DFT results

- BaBi2HfO6 in R3: hybrid DFT (HSE06) calculated Eg^dir 4.184 eV, hole effective mass mh* harmonically averaged over directions 1.950 m₀